Simulation summary

r2SCAN+rVV10 gives a rutile RuO₂(100)/rhombohedral LaAlO₃(101̄4) stack (remark: this method failed a lab check: work of separation) a work of separation of 2.44 J/m².

r2SCAN+rVV10 gives I4/mmm VNi3(001) on I41/amd TiO2(112) (remark: this method failed a lab check: work of separation) a work of separation of 1.88 J/m².

r2SCAN+rVV10 gives a cubic ScAl₃(100)/tetragonal TiAlN₂(110) [rock salt (100)] stack, fit 3 a work of separation of 2.25 J/m², a shortest interatomic distance across the interface of 2.26 Å and a work function of ScAl₃ minus that of TiAlN₂ of 1.39 eV.

r2SCAN+rVV10 gives Pa-3 RuS2(100) on Fm-3m LiF(100) a work of separation of 0.320 J/m², a shortest interatomic distance across the interface of 2.79 Å and an interface dipole of 0.146 eV.

r2SCAN+rVV10 predicts that a rhombohedral Sb(011̄5)/tetragonal BaSrTi₂O₆(110) [perovskite (100)] stack (remark: this method failed a lab check: work of separation) has a work of separation of 0.375 J/m².

r2SCAN+rVV10 gives a fcc Rh(100)/monoclinic NdSe₂(100) stack (remark: this method failed a lab check: work of separation) a work of separation of 2.30 J/m².

r2SCAN+rVV10 predicts that Ni(111) on a B-type pentoxide-structured Ta₂O₅(110) substrate (remark: this method failed a lab check: a work of adhesion's change between two substrates) has a work of separation of 1.41 J/m², a metal–substrate work of adhesion Wa (not exceeding 2σ_metal) of 1.41 J/m² and a wetting angle θ of 115 deg.

r2SCAN+rVV10 predicts that a monoclinic HfZrO₄(001) [ferroelectric hafnia (100)]/cubic Lu₂O₃(100) stack has a work of separation of 2.08 J/m², a shortest interatomic distance across the interface of 2.08 Å and an interface dipole of 0.166 eV.

r2SCAN+rVV10 gives Pm-3m Ti3AlN(110) on C2/m AlWO4(20-1) (remark: this method failed a lab check: work of separation) a work of separation of 3.25 J/m².

r2SCAN+rVV10 gives NiAl(110) on a rock salt-structured VC(001) substrate a work of separation of 2.14 J/m², a metal–substrate work of adhesion Wa (not exceeding 2σ_metal) of 2.14 J/m², a wetting angle θ of 86 deg and an interlayer distance at the interface of 1.85 Å.

r2SCAN+rVV10 gives a trigonal CaCd₂P₂(0001)/tetragonal HfO₂(101) stack a work of separation of 0.577 J/m², a shortest interatomic distance across the interface of 2.32 Å and an interface dipole of 0.525 eV.

r2SCAN+rVV10 gives P63/mcm Nb5N6(0001) on P6/mmm MgB2(0001) a work of separation of 3.47 J/m², a shortest interatomic distance across the interface of 2.53 Å and a work function of Nb₅N₆ minus that of MgB₂ of -2.52 eV.

r2SCAN+rVV10 predicts that a fcc Al(110)/orthorhombic RuSb₂(110) stack (remark: this method failed a lab check: work of separation) has a work of separation of 1.60 J/m².

r2SCAN+rVV10 predicts that a cubic CdSe(110)/cubic HfO₂(110) stack has a work of separation of 0.77 J/m², a shortest interatomic distance across the interface of 2.22 Å and an interface dipole of 1.49 eV.

r2SCAN+rVV10 predicts that a cubic KMgF₃(100)/cubic ScF₃(100) stack has a work of separation of 0.370 J/m², a shortest interatomic distance across the interface of 1.99 Å and an interface dipole of 0.531 eV.

r2SCAN+rVV10 gives Cmc21 Ge2ON2(100) on Cmc21 BaZnF4(110) a work of separation of 1.92 J/m², a shortest interatomic distance across the interface of 1.76 Å and an interface dipole of 2.61 eV.